FeIr2Pt (I-4m2) was studied in DFT-r2SCAN, where its electric field gradient V_zz at Fe equals -1.00 ×10²¹ V/m² and its asymmetry parameter of the electric field gradient at Fe equals 0.00.
rhombohedral Ca2N (R-3m, no. 166) was studied in r2SCAN+rVV10, where its electric field gradient V_zz at Ca equals 0.71 ×10²¹ V/m², its asymmetry parameter of the electric field gradient at Ca equals 0.00, its magnitude of the Ca quadrupole coupling constant equals 0.702 MHz, its highest Ca NQR frequency equals 0.150 MHz, its electric field gradient V_zz at N equals 1.39 ×10²¹ V/m² and its asymmetry parameter of the electric field gradient at N equals 0.00.
rhombohedral NaH6TeO6F (R3, no. 146) was studied in r2SCAN+rVV10, where its electric field gradient V_zz at Na equals 0.20 ×10²¹ V/m², its asymmetry parameter of the electric field gradient at Na equals 0.00, its magnitude of the Na quadrupole coupling constant equals 0.507 MHz, its highest Na NQR frequency equals 0.254 MHz, its electric field gradient V_zz at Te equals -2.66 ×10²¹ V/m² and its asymmetry parameter of the electric field gradient at Te equals 0.00.
NaLaPo2 (R-3m) was studied in r2SCAN+rVV10, where its electric field gradient V_zz at Na equals 0.00 ×10²¹ V/m², its electric field gradient V_zz at La equals 0.98 ×10²¹ V/m², its asymmetry parameter of the electric field gradient at La equals 0.00, its magnitude of the La quadrupole coupling constant equals 4.89 MHz, its highest La NQR frequency equals 1.05 MHz and its electric field gradient V_zz at Po equals 0.143 ×10²¹ V/m².